DFT results

r2SCAN gives Pd5In (C2/m) a mean Bader charge on palladium atoms of -0.17 e and a mean Bader charge on indium atoms of 0.87 e.
r2SCAN gives MgPdCuSi (F$\bar{4}$3m) a mean Bader charge on magnesium atoms of 1.62 e, a mean Bader charge on palladium atoms of -1.12 e, a mean Bader charge on copper atoms of -0.30 e and a mean Bader charge on silicon atoms of -0.20 e.
r2SCAN predicts that MgAlVS$_4$ (Imma) has a mean Bader charge on magnesium atoms of 1.68 e, a mean Bader charge on aluminum atoms of 2.37 e, a mean Bader charge on vanadium atoms of 1.58 e and a mean Bader charge on sulfur atoms of -1.40 e.
r2SCAN gives Ti$_3$VPd (Ima2) a mean Bader charge on titanium atoms of 0.85 e, a mean Bader charge on vanadium atoms of -0.31 e and a mean Bader charge on palladium atoms of -2.25 e.